DFT results

a tetragonal MoSi$_{2}$(001) contact on SiO$_{2}$(110) (I$\bar{4}$2d) was studied in r2SCAN+rVV10 with HSE06 band edges (remark: this method failed a lab check: a barrier's change between two metals on one substrate), where its electron barrier equals 3.32 eV and its hole barrier equals 4.51 eV.
Within r2SCAN with HSE06 band edges, the ZrGe$_{2}$/InGaAs$_{2}$(110) metal-semiconductor junction (remark: this method failed a lab check: a barrier's change between two contacts on one III–V crystal; this method failed a lab check: a barrier's change between two nitrides or other such compounds on Si or Ge) is found to have an electron barrier of -0.163 eV and a hole barrier of 0.682 eV.